Calculated properties

- orthorhombic Ba2 P1 Rh1 [Amm2]: r2SCAN+rVV10 real part of the dielectric function at 633 nm 6.4, imaginary part of the dielectric constant at a wavelength of 633 nm 13
- Ba2N [P-3m1]: r2SCAN+rVV10 real part of the dielectric function at 633 nm 7.2, imaginary part of the dielectric constant at a wavelength of 633 nm 4.5
- cubic manganese (Mn) [Im3̄m]: r2SCAN real part of the dielectric function at 633 nm 3.5, imaginary part of the dielectric constant at a wavelength of 633 nm 8.0
- Sr2CaLaSe4 [P2/m]: r2SCAN+rVV10 real part of the dielectric function at 633 nm 2.8, imaginary part of the dielectric constant at a wavelength of 633 nm 0.65
- orthorhombic Hf1 Mo1 Ta2 [Immm]: r2SCAN real part of the dielectric function at 633 nm 0.76, imaginary part of the dielectric constant at a wavelength of 633 nm 18
- cubic Au1 Mg1 Pd1 Sn1 [F4̄3m]: r2SCAN real part of the dielectric function at 633 nm -1.3, imaginary part of the dielectric constant at a wavelength of 633 nm 25
- orthorhombic Cu1 Ga1 Ta1 Zn1 [Pmmm]: r2SCAN real part of the dielectric function at 633 nm 6.1, imaginary part of the dielectric constant at a wavelength of 633 nm 12
- orthorhombic Ge1 Ir2 Si1 [Pmn2₁]: r2SCAN real part of the dielectric function at 633 nm 9.4, imaginary part of the dielectric constant at a wavelength of 633 nm 9.2
- MgZr2C [P63/mmc]: r2SCAN real part of the dielectric function at 633 nm -2.5, imaginary part of the dielectric constant at a wavelength of 633 nm 10
- orthorhombic Ag2 Y1 Zn10 [Fmmm]: r2SCAN real part of the dielectric function at 633 nm -8.7, imaginary part of the dielectric constant at a wavelength of 633 nm 18
- orthorhombic B1 La2 Pt8 [Amm2]: r2SCAN real part of the dielectric function at 633 nm -3.9, imaginary part of the dielectric constant at a wavelength of 633 nm 28
- orthorhombic Ga1 Pt1 Sc1 Y1 [Amm2]: r2SCAN real part of the dielectric function at 633 nm -5.3, imaginary part of the dielectric constant at a wavelength of 633 nm 18